Computed values

We ran r²SCAN on Cu₃Ir₄Ga₂ in P-3m1 and found that its unit cell volume (Z = 1) is 118.8 Å³.
We ran optB86b-vdW on CoIr₂Si₆ in P-3m1 and found that its unit cell volume (9 atoms) is 131.6 Å³.
We ran SG4 on InBPSb in Pmm2 and found that its unit cell volume is 161.7 Å³ and its number of atoms in the cell is 8.
When Ba₃Lu₄O₉ in R3 is calculated with GGA-PBEsol, the unit cell volume (hexagonal axes) is 761.1 Å³ and the number of formula units Z is 3.
When Si₇C in P3m1 is calculated with MACE-MPA-0 (machine-learned potential), the unit cell volume is 143.9 Å³, the number of atoms in the cell is 8 and the volume per atom is 17.99 Å³.
When K₂ZrI₄Br₂ in I4/m is calculated with r²SCAN, the unit cell volume (Z = 2) is 726.6 Å³.
When Sc₃Sn₃Si₂ in P-62m is calculated with GGA-PBEsol, the unit cell volume is 163.2 Å³ and the number of atoms in the cell is 8.
We ran LDA on RbAgTiF₆ in P312 and found that its unit cell volume (Z = 1) is 154.2 Å³.